{"formula": "CsHO", "sg": "Cmc2_1", "xc": "r2SCAN+D3(BJ)-ATM", "unit cell volume [Å³]": 218.4, "number of formula units Z": 4, "volume per atom [Å³]": 18.20}
{"formula": "IrCuGa2", "sg": "Cmme", "xc": "DFT-r2SCAN", "unit cell volume (16 atoms) [Å³]": 217.3}
{"formula": "AgInPt3O8", "sg": "R3m", "xc": "MACE-MPA-0+D3(BJ) (machine-learned potential)", "unit cell volume (hexagonal axes) [Å³]": 502.7, "number of atoms in the cell": 39}
{"formula": "ZrTaC2", "sg": "P2/m", "xc": "DFT (LDA)", "unit cell volume [Å³]": 138.4, "number of formula units Z": 3, "volume per atom [Å³]": 11.53}
{"formula": "TaCu3", "sg": "Fm-3m", "xc": "HISS", "unit cell volume (Z = 4) [Å³]": 209.7, "volume per atom [Å³]": 13.11}
{"formula": "LiCd2BrCl4", "sg": "P-3m1", "xc": "r2SCAN+D4", "unit cell volume [Å³]": 393.9, "number of atoms in the cell": 16}
{"formula": "TiMoSi3C5", "sg": "P3m1", "xc": "SevenNet-0 (machine-learned potential)", "unit cell volume [Å³]": 114.0, "number of formula units Z": 1}
{"formula": "NaLi2AgSe2", "sg": "Ibam", "xc": "DFT-HSE06", "unit cell volume [Å³]": 522.2, "number of atoms in the cell": 24}